First-principles data

Calculations on HfTi2As2 (P4/mbm) with r²SCAN yield an interband ε_2 at 0.5 eV of 60, an interband ε_2 at 0.75 eV of 47, an interband ε_2 at 1 eV of 36, an interband ε_2 at 1.25 eV of 33, an interband ε_2 at 1.5 eV of 26 and an interband ε_2 at 2 eV of 20. With revPBE0, we obtain for Au4Ga4TeSe7 (Pm) a calculated VBM–CBM gap of 2.46 eV. With HSE06, we obtain for MgTe2O5 (110) (Pbcn) (terminated by O over Mg, from the bulk band edges) a valence band maximum below the vacuum level of 6.54 eV. Calculations on Ta4C2N (R-3m) with r²SCAN yield a bulk modulus B of 295 GPa.